First-principles data

r²SCAN run on Ba₃Lu₄O₉ (space group #146) finished: lowest optical phonon at the zone centre (negative if imaginary) = 33.93 cm⁻¹, mean electronic relative permittivity = 4.011, long-wavelength refractive index (mean over directions) = 2.003, birefringence (extraordinary less ordinary index) = 0.035